{"compound": "CrLa2O2I4", "space_group": "C2/m", "method": "r2SCAN+U", "unit cell volume [Å³]": 1078, "number of atoms in the cell": 36}
{"compound": "Sn3Ge5", "space_group": "Amm2", "method": "PET-OMat-S (machine-learned potential)", "unit cell volume [Å³]": 457.4, "number of formula units Z": 2}
{"compound": "Ba5Ga4Se10", "space_group": "Cmme", "method": "r²SCAN", "unit cell volume (76 atoms) [Å³]": 2201}
{"compound": "La5As4Bi", "space_group": "I4/mmm", "method": "SevenNet-0 (machine-learned potential)", "unit cell volume [Å³]": 622.2, "number of atoms in the cell": 20}
{"compound": "SnNaI3", "space_group": "R3c", "method": "r2SCAN+rVV10", "unit cell volume (hexagonal axes) [Å³]": 1172, "number of atoms in the cell": 30}
{"compound": "SnTiO4", "space_group": "P2_1/c", "method": "r2SCAN+rVV10", "unit cell volume [Å³]": 134.2, "number of formula units Z": 2}
{"compound": "GaIn2Sb3", "space_group": "Imm2", "method": "r²SCAN", "unit cell volume (Z = 2) [Å³]": 396.0, "volume per atom [Å³]": 33.00}
{"compound": "Sr2C2I", "space_group": "C2/m", "method": "r²SCAN", "unit cell volume (Z = 2) [Å³]": 256.5}
{"compound": "PtSnTiSe6", "space_group": "P312", "method": "rVV10", "unit cell volume (Z = 1) [Å³]": 220.9, "volume per atom [Å³]": 24.54}
{"compound": "FeB-type YNi", "space_group": "Pnma", "method": "PET-OMat-S (machine-learned potential)", "unit cell volume [Å³]": 161.3, "number of formula units Z": 4}
{"compound": "AlNiCoTa", "space_group": "F-43m", "method": "SevenNet-l3i5 (machine-learned potential)", "unit cell volume [Å³]": 211.2, "number of formula units Z": 4, "volume per atom [Å³]": 13.20}
{"compound": "CuRhCsAs2", "space_group": "I-4m2", "method": "r²SCAN", "unit cell volume (Z = 2) [Å³]": 243.6}
{"compound": "Ca2RuO5", "space_group": "P212121", "method": "r²SCAN", "unit cell volume (32 atoms) [Å³]": 398.7}
{"compound": "VZrCaSrO6", "space_group": "Pmmm", "method": "GGA-PBEsol", "unit cell volume [Å³]": 124.4, "number of atoms in the cell": 10, "volume per atom [Å³]": 12.44}
{"compound": "ordered SrCaMgAs0.5P1.5", "space_group": "Cm", "method": "r²SCAN", "unit cell volume (20 atoms) [Å³]": 505.3}
{"compound": "Cd5S2SeTe2", "space_group": "Cm", "method": "BLYP+D3(BJ)", "unit cell volume [Å³]": 580.2, "number of formula units Z": 2, "volume per atom [Å³]": 29.01}
{"compound": "K3B2Ta2NbO12", "space_group": "Amm2", "method": "SevenNet-l3i5 (machine-learned potential)", "unit cell volume [Å³]": 543.2, "number of formula units Z": 2, "volume per atom [Å³]": 13.58}
{"compound": "WMo5", "space_group": "P-3m1", "method": "HSE06", "unit cell volume [Å³]": 92.90, "number of formula units Z": 1}
{"compound": "PtPdGe2", "space_group": "Pmc2_1", "method": "MACE-MPA-0 (machine-learned potential)", "unit cell volume [Å³]": 133.1, "number of formula units Z": 2, "volume per atom [Å³]": 16.64}
{"compound": "Ti3Sc3RbN7", "space_group": "R3m", "method": "r²SCAN", "unit cell volume (hexagonal axes) [Å³]": 481.7, "number of formula units Z": 3}
{"compound": "Sn4Y3Ca3", "space_group": "Amm2", "method": "r²SCAN", "unit cell volume [Å³]": 591.4, "number of formula units Z": 2}
{"compound": "KTe2O6", "space_group": "C2/m", "method": "r²SCAN", "unit cell volume (Z = 8) [Å³]": 1043, "volume per atom [Å³]": 14.49}
{"compound": "WC-type NbN", "space_group": "P-6m2", "method": "r²SCAN", "unit cell volume [Å³]": 21.72, "number of formula units Z": 1, "volume per atom [Å³]": 10.86}
{"compound": "Nb2W3Cr4", "space_group": "P-3m1", "method": "GGA-PBEsol", "unit cell volume (Z = 1) [Å³]": 127.1}
{"compound": "PbBe6Ge5P12", "space_group": "C2", "method": "r²SCAN", "unit cell volume (48 atoms) [Å³]": 864.5}
{"compound": "SnCdPb2Te4", "space_group": "P4/mmm", "method": "r²SCAN", "unit cell volume (Z = 1) [Å³]": 261.2, "volume per atom [Å³]": 32.66}
{"compound": "C13H19NO", "space_group": "Cc", "method": "r2SCAN+rVV10", "unit cell volume [Å³]": 1096, "number of atoms in the cell": 136}
{"compound": "Bi2Y2Ba2S", "space_group": "I4/mmm", "method": "r²SCAN", "unit cell volume (14 atoms) [Å³]": 489.5}
{"compound": "thiospinel nickel cobalt sulphide", "method": "GGA-PBEsol", "unit cell volume (56 atoms) [Å³]": 777.7}
{"compound": "Ca2Cu2PAs", "space_group": "P-6m2", "method": "GGA-PBEsol", "unit cell volume (6 atoms) [Å³]": 112.4}
{"compound": "ScAgSCl2", "space_group": "P2_1/m", "method": "r²SCAN", "unit cell volume (Z = 2) [Å³]": 239.5, "volume per atom [Å³]": 23.95}
{"compound": "Cd4Te3Se", "space_group": "P-43m", "method": "MACE-MPA-0 (machine-learned potential)", "unit cell volume [Å³]": 280.2, "number of formula units Z": 1}